First-principles data

| compound | symmetry | theory | remark | result |
|---|---|---|---|---|
| Y3GaSe6 | Cmc21 | HSE | - | volume of the conventional unit cell 1040 Å³; number of atoms in the cell 40 |
| GaGeP | P3m1 | r²SCAN | - | volume of the conventional unit cell (Z = 2) 126.8 Å³; volume per atom 21.13 Å³ |
| Ga3P2N | P3m1 | GGA-PBEsol | - | volume of the conventional unit cell (Z = 1) 102.6 Å³ |
| Na2NbSbO6 | P2_1/c | r²SCAN | - | volume of the conventional unit cell (20 atoms) 231.0 Å³ |
| NbSe2Br2 | C2/m | rev-vdW-DF2 | - | volume of the conventional unit cell 522.7 Å³; number of formula units Z 4 |
| HfZr2Ag | P4/mmm | r²SCAN | - | volume of the conventional unit cell (4 atoms) 85.56 Å³ |
| AgFe2Al3O8 | R3m | PBE+U | - | volume of the conventional unit cell (hexagonal axes, Z = 3) 446.0 Å³; volume per atom 10.62 Å³ |
| Pd2GeIn | C222 | GGA-PBEsol | - | volume of the conventional unit cell (8 atoms) 135.7 Å³ |
| Y4Si3GeO14 | Pm | r²SCAN | - | volume of the conventional unit cell 287.6 Å³; number of formula units Z 1 |
| Ti3As4 | Pnma | r²SCAN+SOC | - | volume of the conventional unit cell 516.5 Å³; number of formula units Z 4; volume per atom 18.45 Å³ |
| BaSrMgIn | F-43m | PET-OMat-S (machine-learned potential) | - | volume of the conventional unit cell 595.5 Å³; number of atoms in the cell 16 |
| TiRuAgAl | F-43m | PET-OMAD-S (machine-learned potential) | - | volume of the conventional unit cell (16 atoms) 235.3 Å³ |
| MgHf4TiCo5Sb5Te | P3m1 | r²SCAN | - | volume of the conventional unit cell (Z = 1) 334.6 Å³ |
| CsCuTe | Cmcm | GGA-PBE | - | volume of the conventional unit cell 513.7 Å³; number of formula units Z 4 |
| lead hexaferrite (PbFe12O19) | - | HSE06+D3 | D3 may have made this false | volume of the conventional unit cell (64 atoms) 680.3 Å³ |
| Co3Ru | P-6m2 | r²SCAN | - | volume of the conventional unit cell (Z = 1) 46.28 Å³; volume per atom 11.57 Å³ |